Computed values

## CaCdHf2O6 in R-3, (0001) surface
learned potential, on a structure that it relaxed and DFT didn't results
ΔE_F* (MLFF energy and relaxation, not DFT-relaxed): 2.38 eV